Ca$_8$NiAg$_2$ in C2/m / r2SCAN meta-GGA / electric field gradient V$_{zz}$ at Ni -1.60 ×10²¹ V/m² / η$_Q$(Ni) 0.49 / magnitude of the Ni quadrupole coupling constant 6.28 MHz / maximum nickel nuclear quadrupole resonance (NQR) frequency 3.27 MHz / electric field gradient V$_{zz}$ at Ag -3.29 ×10²¹ V/m² / η$_Q$(Ag) 0.91